Calculated properties

A Ta-on-Cd antisite defect (Ta_Cd) in Ba3CdTa2O9 (space group P-3m1, #164) was studied in r²SCAN with HSE06 band edges (remark: further charges may be stable), where its no. of unpaired e⁻ (charge +3) equals 0.00, its no. of unpaired e⁻ (charge +2) equals 1 and its no. of unpaired e⁻ (charge 0) equals 3.

Within r²SCAN+rVV10 with HSE06 band edges, Mo on Ta's site in TaI2Cl3 (space group P-1) is found to have a no. of unpaired e⁻ (charge +1) of 0.00, a no. of unpaired e⁻ (charge 0) of 1 and a no. of unpaired e⁻ (charge -1) of 2.

Li on the Mg site (Li_Mg) in Mg2Al4Si5O18 (space group Cccm, #66) was studied in r²SCAN with HSE06 band edges (remark: further charges may be stable), where its no. of unpaired e⁻ (charge 0) equals 1 and its no. of unpaired e⁻ (charge -1) equals 0.00.

Mg on the Ga site (Mg_Ga) in α-Ga4GeO8 (4i position, fractional coordinates 0.24, 0, 0.64) was studied in r²SCAN with HSE06 band edges (remark: further charges may be stable), where its no. of unpaired e⁻ (charge 0) equals 1 and its no. of unpaired e⁻ (charge -1) equals 0.00.

Within r²SCAN+rVV10 with HSE06 band edges, O on the S site (O_S) in SnS2 (space group R-3m, #166) (Wyckoff site 6c, atomic coordinates 0, 0, 0.14) is found to have a no. of unpaired e⁻ (charge +1) of 1 and a no. of unpaired e⁻ (charge 0) of 0.00.

Within r²SCAN with HSE06 band edges, an As-on-Si antisite defect (As_Si) in CdSiAsP (space group I2_12_12_1, #24) is found to have a no. of unpaired e⁻ (charge +1) of 0.00, a no. of unpaired e⁻ (charge 0) of 1 and a no. of unpaired e⁻ (charge -1) of 0.00.

Cl on the O site (Cl_O) in BaTi4O9 (space group Pmmn, #59) (reduced coordinates (0.25, 0.6, 0.94), position 4e) was studied in r²SCAN with HSE06 band edges (remark: further charges may be stable), where its no. of unpaired e⁻ (charge +1) equals 0.00 and its no. of unpaired e⁻ (charge 0) equals 1.

Ni on the Zr site (Ni_Zr) in Zr3O3N2 (space group Cmcm, #63) (Wyckoff site 4c, atomic coordinates 0, 0.19, 0.25) was studied in r²SCAN with HSE06 band edges, where its no. of unpaired e⁻ (charge +1) equals 3, its no. of unpaired e⁻ (charge 0) equals 2, its no. of unpaired e⁻ (charge -1) equals 1, its no. of unpaired e⁻ (charge -2) equals 2, its no. of unpaired e⁻ (charge -3) equals 1 and its no. of unpaired e⁻ (charge -4) equals 0.00.

Within r²SCAN+rVV10 with HSE06 band edges, As on Se's site in InSiSe3 (space group P-31m) is found to have a no. of unpaired e⁻ (charge +3) of 0.00, a no. of unpaired e⁻ (charge +1) of 0.00, a no. of unpaired e⁻ (charge 0) of 1 and a no. of unpaired e⁻ (charge -1) of 0.00.

Within r²SCAN with HSE06 band edges, an O-on-F antisite defect (O_F) in TmMoO4F (space group C2/m, #12) is found to have a no. of unpaired e⁻ (charge +1) of 0.00, a no. of unpaired e⁻ (charge 0) of 1 and a no. of unpaired e⁻ (charge -1) of 0.00.

Within r²SCAN+rVV10 with HSE06 band edges, O on As's site in Sr4As2O (space group I4/mmm) is found to have a no. of unpaired e⁻ (charge +1) of 0.00 and a no. of unpaired e⁻ (charge 0) of 1.

N on the O site (N_O) in BaSr2O3 (space group P-3m1, #164) (2d (1/3, 2/3, z) with z = 0.82) was studied in r²SCAN with HSE06 band edges (remark: further charges may be stable), where its no. of unpaired e⁻ (charge +1) equals 2, its no. of unpaired e⁻ (charge 0) equals 1 and its no. of unpaired e⁻ (charge -1) equals 0.00.

A Si-on-P antisite defect (Si_P) in chalcopyrite MgSiP2 was studied in r²SCAN with HSE06 band edges, where its no. of unpaired e⁻ (charge +1) equals 0.00, its no. of unpaired e⁻ (charge 0) equals 1 and its no. of unpaired e⁻ (charge -1) equals 0.00.

Li on the Sr site (Li_Sr) in α-NaFeO2-type SrHfN2 (space group R-3m, #166) was studied in r²SCAN with HSE06 band edges, where its no. of unpaired e⁻ (charge +3) equals 2 and its no. of unpaired e⁻ (charge -1) equals 0.00.

Mo on Nb's site in KNb3O8 (space group Cmcm) (site 8f at 0 0.37 0.06) was studied in r²SCAN with HSE06 band edges, where its no. of unpaired e⁻ (charge +1) equals 0.00 and its no. of unpaired e⁻ (charge 0) equals 1.

Within r²SCAN with HSE06 band edges, C on the O site (C_O) in Sr3P6O6N8 (space group P-3, #147) is found to have a no. of unpaired e⁻ (charge +4) of 0.00, a no. of unpaired e⁻ (charge +3) of 1, a no. of unpaired e⁻ (charge +2) of 0.00, a no. of unpaired e⁻ (charge +1) of 1, a no. of unpaired e⁻ (charge 0) of 0.00 and a no. of unpaired e⁻ (charge -1) of 1.

An As-on-S antisite defect (As_S) in AsSF (space group P2_1/m, #11) was studied in r²SCAN+rVV10 with HSE06 band edges, where its no. of unpaired e⁻ (charge +1) equals 0.00, its no. of unpaired e⁻ (charge 0) equals 1 and its no. of unpaired e⁻ (charge -1) equals 0.00.

Within r²SCAN with HSE06 band edges, a Nb-on-Sb antisite defect (Nb_Sb) in NbSbO4 (space group Pna2_1, #33) (remark: further charges may be stable) is found to have a no. of unpaired e⁻ (charge +2) of 0.00, a no. of unpaired e⁻ (charge +1) of 1 and a no. of unpaired e⁻ (charge 0) of 2.

Within r²SCAN with HSE06 band edges, an Al-on-N antisite defect (Al_N) in Al11O15N (space group P1, #1) is found to have a no. of unpaired e⁻ (charge +4) of 0.00, a no. of unpaired e⁻ (charge +3) of 1, a no. of unpaired e⁻ (charge +1) of 1, a no. of unpaired e⁻ (charge 0) of 0.00 and a no. of unpaired e⁻ (charge -1) of 1.

The N vacancy (V_N) in La(CN2)Cl (space group P2_1/m, #11) (reduced coordinates (0.57, 0.25, 0.84), position 2e) was studied in r²SCAN with HSE06 band edges, where its no. of unpaired e⁻ (charge +1) equals 0.00, its no. of unpaired e⁻ (charge 0) equals 1, its no. of unpaired e⁻ (charge -1) equals 0.00 and its no. of unpaired e⁻ (charge -3) equals 0.00.

Within r²SCAN with HSE06 band edges, Li on the Sr site (Li_Sr) in SrYF5 (space group C2/c, #15) (remark: further charges may be stable) is found to have a no. of unpaired e⁻ (charge 0) of 1 and a no. of unpaired e⁻ (charge -1) of 0.00.

Within r²SCAN with HSE06 band edges, a P-on-Ga antisite defect (P_Ga) in Ga3AlP4 (space group P-43m, #215) is found to have a no. of unpaired e⁻ (charge +2) of 0.00, a no. of unpaired e⁻ (charge +1) of 1, a no. of unpaired e⁻ (charge 0) of 0.00 and a no. of unpaired e⁻ (charge -1) of 1.

Within r²SCAN with HSE06 band edges, a S-on-Ga antisite defect (S_Ga) in defect chalcopyrite ZnGa2S4 (space group I-4, #82) (Wyckoff site 2c, atomic coordinates 0, 0.5, 0.25) (remark: further charges may be stable) is found to have a no. of unpaired e⁻ (charge -3) of 0.00.

Within r²SCAN with HSE06 band edges, La vacancy in RbLaW2O8 (space group C2/m) (remark: further charges may be stable) is found to have a no. of unpaired e⁻ (charge +3) of 2, a no. of unpaired e⁻ (charge +1) of 2, a no. of unpaired e⁻ (charge -2) of 1 and a no. of unpaired e⁻ (charge -3) of 0.00.

As vacancy in KCu4AsS4 (space group P21) was studied in r²SCAN with HSE06 band edges (remark: further charges may be stable), where its no. of unpaired e⁻ (charge +1) equals 0.00, its no. of unpaired e⁻ (charge -2) equals 1 and its no. of unpaired e⁻ (charge -3) equals 0.00.

Ru on the Ti site (Ru_Ti) in tetragonal perovskite BaTiO3 was studied in r²SCAN with HSE06 band edges (remark: By its imaginary polar vibration the perfect crystal would distort at 0 K, and these numbers are for the undistorted form), where its no. of unpaired e⁻ (charge -2) equals 0.00.

The N vacancy (V_N) in Ag3NSeO3 (space group R3c, #161) was studied in r²SCAN with HSE06 band edges (remark: Its formation energy is below zero at every Fermi level, so either the crystal takes up this defect in bulk, or a competing phase that would limit it isn't listed), where its no. of unpaired e⁻ (charge +1) equals 0.00, its no. of unpaired e⁻ (charge 0) equals 1 and its no. of unpaired e⁻ (charge -1) equals 0.00.

Within r²SCAN+rVV10 with HSE06 band edges, Fe on the In site (Fe_In) in CuAu-ordered InAlAs2 (space group P-4m2, #115) is found to have a no. of unpaired e⁻ (charge 0) of 5 and a no. of unpaired e⁻ (charge -1) of 4.

N on the S site (N_S) in MgZn2S3 (space group Imm2, #44) (2b position, fractional coordinates 0, 0.5, 0.23) was studied in r²SCAN with HSE06 band edges, where its no. of unpaired e⁻ (charge +2) equals 1, its no. of unpaired e⁻ (charge +1) equals 0.00, its no. of unpaired e⁻ (charge 0) equals 1 and its no. of unpaired e⁻ (charge -1) equals 0.00.

Sr vacancy in SrCa3O4 (space group Pm-3m) was studied in r²SCAN with HSE06 band edges, where its no. of unpaired e⁻ (charge 0) equals 2, its no. of unpaired e⁻ (charge -1) equals 1 and its no. of unpaired e⁻ (charge -2) equals 0.00.

The Zn vacancy (V_Zn) in CdZn3Se4 (space group Amm2, #38) (Wyckoff site 2a, x = 0, y = 0, z = 0.5) was studied in r²SCAN+rVV10 with HSE06 band edges (remark: further charges may be stable), where its no. of unpaired e⁻ (charge +2) equals 0.00, its no. of unpaired e⁻ (charge -1) equals 1 and its no. of unpaired e⁻ (charge -2) equals 0.00.

Within r²SCAN+rVV10 with HSE06 band edges, vanadium on the Sn site in MgIn2SnAs4 (space group I-42m, #121) is found to have a no. of unpaired e⁻ (charge +1) of 0.00, a no. of unpaired e⁻ (charge 0) of 1 and a no. of unpaired e⁻ (charge -1) of 2.